DFT results

Compound; Symmetry; Method; Result
LaPd6Si4 (lanthanum palladium silicide); P-6m2; r²SCAN; "G-modulus 53.2 GPa; modulus of elasticity 144 GPa; Poisson ratio 0.35; calculated density 8.52 g cm⁻³; bulk modulus of elasticity 165 GPa; elastic anisotropy index Aᵁ 0.01"
BaLaCuSe3; Pnma; r²SCAN+rVV10; "G-modulus 25.1 GPa; modulus of elasticity 63.7 GPa; Poisson ratio 0.27; calculated density 5.79 g cm⁻³; bulk modulus of elasticity 44.8 GPa; elastic anisotropy index Aᵁ 0.80"
AgCuInF6 (silver copper indium fluoride); C2/c; r²SCAN; "G-modulus 13.6 GPa; modulus of elasticity 37.1 GPa; Poisson ratio 0.36; calculated density 5.03 g cm⁻³; bulk modulus of elasticity 36.1 GPa; elastic anisotropy index Aᵁ 1.4"
Sr5Pb3F (strontium lead fluoride); I4/mcm; r²SCAN; "G-modulus 21.5 GPa; modulus of elasticity 52.7 GPa; Poisson ratio 0.22; calculated density 5.89 g cm⁻³; bulk modulus of elasticity 31.6 GPa; elastic anisotropy index Aᵁ 0.29"
Ca2MnF6 (calcium manganese fluoride); P-3m1; r²SCAN+U; "G-modulus 40 GPa; modulus of elasticity 106 GPa"
CaY4Pd5 intermetallic; P4/mmm; r²SCAN; "G-modulus 32.1 GPa; modulus of elasticity 85.2 GPa; Poisson ratio 0.33; calculated density 7.15 g cm⁻³; bulk modulus of elasticity 82.9 GPa; elastic anisotropy index Aᵁ 0.10"
TaV intermetallic; Pm-3m; r²SCAN+rVV10; "G-modulus 56 GPa; modulus of elasticity 152 GPa"
Mn3Nb6O11; P-3m1; r²SCAN+U; "G-modulus 76.7 GPa; modulus of elasticity 203 GPa; Poisson ratio 0.33; calculated density 6.08 g cm⁻³; bulk modulus of elasticity 195 GPa; elastic anisotropy index Aᵁ 0.30"
GaGeSe; R-3m; r²SCAN+rVV10; "G-modulus 24.1 GPa; modulus of elasticity 59.9 GPa; Poisson ratio 0.24; calculated density 5.09 g cm⁻³; bulk modulus of elasticity 33.8 GPa; elastic anisotropy index Aᵁ 2.0"
Mg14NbCu intermetallic; P-6m2; r²SCAN; "G-modulus 25.4 GPa; modulus of elasticity 64.0 GPa; Poisson ratio 0.26; calculated density 2.46 g cm⁻³; bulk modulus of elasticity 44.0 GPa; elastic anisotropy index Aᵁ 0.43"
CuGa2Te4 (copper gallium telluride); I-42m; r²SCAN+rVV10; "G-modulus 17.1 GPa; modulus of elasticity 44.7 GPa; Poisson ratio 0.31; calculated density 5.89 g cm⁻³; bulk modulus of elasticity 38.9 GPa; elastic anisotropy index Aᵁ 0.67"
Sc3IrC4 (scandium iridium carbide); C2/m; r²SCAN; "G-modulus 132 GPa; modulus of elasticity 326 GPa"
CH3NH3TlGe2Cl5F; P1; r²SCAN+rVV10; "G-modulus 5 GPa; modulus of elasticity 14 GPa"
CsDy(C2O4)(SO4)·H2O; P21/c; r²SCAN; "G-modulus 20 GPa; modulus of elasticity 50 GPa"
Sc6MnSb2 (scandium manganese antimonide); P-62m; r²SCAN; "G-modulus 42.5 GPa; modulus of elasticity 105 GPa; Poisson ratio 0.24; calculated density 4.59 g cm⁻³; bulk modulus of elasticity 66.6 GPa; elastic anisotropy index Aᵁ 0.46"
BaCu2S2; Pnma; r²SCAN; "G-modulus 35.3 GPa; modulus of elasticity 91.3 GPa; Poisson ratio 0.29; calculated density 5.67 g cm⁻³; bulk modulus of elasticity 73.1 GPa; elastic anisotropy index Aᵁ 0.30"
C11H16ClNO2; P-1; r²SCAN+rVV10; "G-modulus 3.9 GPa; modulus of elasticity 10.8 GPa; Poisson ratio 0.38; calculated density 1.39 g cm⁻³; bulk modulus of elasticity 14.8 GPa; elastic anisotropy index Aᵁ 3.7"
La6CoPb2 intermetallic; Fm-3m; r²SCAN; "G-modulus 21 GPa; modulus of elasticity 54 GPa"
Fe2NiCu; Pmmm; r²SCAN; "G-modulus 78.1 GPa; modulus of elasticity 205 GPa; Poisson ratio 0.31; calculated density 8.49 g cm⁻³; bulk modulus of elasticity 180 GPa; elastic anisotropy index Aᵁ 2.3"
Zr6O (zirconium oxide); P-31m; r²SCAN; "G-modulus 55 GPa; modulus of elasticity 142 GPa"
Fe6Mn3Ni14Si7O40; Cm; r²SCAN; "G-modulus 86 GPa; modulus of elasticity 227 GPa"
Ba2MgPt2Sn3 intermetallic; Cm; r²SCAN; "G-modulus 27.0 GPa; modulus of elasticity 69.4 GPa; Poisson ratio 0.29; calculated density 8.00 g cm⁻³; bulk modulus of elasticity 51.6 GPa; elastic anisotropy index Aᵁ 0.74"
Y2FeCoSi2 (yttrium iron cobalt silicide); P-4m2; r²SCAN; "G-modulus 66.5 GPa; modulus of elasticity 161 GPa; Poisson ratio 0.21; calculated density 5.47 g cm⁻³; bulk modulus of elasticity 91.1 GPa; elastic anisotropy index Aᵁ 0.56"
Nb4GaC3 (niobium gallium carbide); P63/mmc; r²SCAN; "G-modulus 150 GPa; modulus of elasticity 370 GPa; Poisson ratio 0.23; calculated density 7.69 g cm⁻³; bulk modulus of elasticity 231 GPa; elastic anisotropy index Aᵁ 0.09"
Ti8C3N4; C2/m; r²SCAN; "G-modulus 182 GPa; modulus of elasticity 442 GPa"
Zr3Ag2OF12; R-3m; r²SCAN; "G-modulus 37.2 GPa; modulus of elasticity 97.0 GPa; Poisson ratio 0.30; calculated density 5.34 g cm⁻³; bulk modulus of elasticity 73.6 GPa; elastic anisotropy index Aᵁ 1.1"
Ba2Mg2MnF10 (barium magnesium manganese fluoride); C2/m; r²SCAN+U; "G-modulus 27.1 GPa; modulus of elasticity 72.2 GPa; Poisson ratio 0.33; calculated density 4.57 g cm⁻³; bulk modulus of elasticity 70.2 GPa; elastic anisotropy index Aᵁ 1.1"
BaCaTe2 (barium calcium telluride); P63/mmc; r²SCAN+rVV10; "G-modulus 20.6 GPa; modulus of elasticity 51.9 GPa; Poisson ratio 0.26; calculated density 4.84 g cm⁻³; bulk modulus of elasticity 35.9 GPa; elastic anisotropy index Aᵁ 0.21"
TeCl; C2/m; r²SCAN+rVV10; "G-modulus 12 GPa; modulus of elasticity 30 GPa"
Li4Al3NbO8 (lithium aluminum niobium oxide); P63/mmc; r²SCAN; "G-modulus 112 GPa; modulus of elasticity 273 GPa"
Sr3PdAl3Si2 (strontium palladium aluminum silicide); P-62m; r²SCAN; "G-modulus 38.4 GPa; modulus of elasticity 95.2 GPa; Poisson ratio 0.24; calculated density 4.13 g cm⁻³; bulk modulus of elasticity 59.9 GPa; elastic anisotropy index Aᵁ 0.77"
GaBaGe2As3; Pnma; r²SCAN+rVV10; "G-modulus 33 GPa; modulus of elasticity 79 GPa"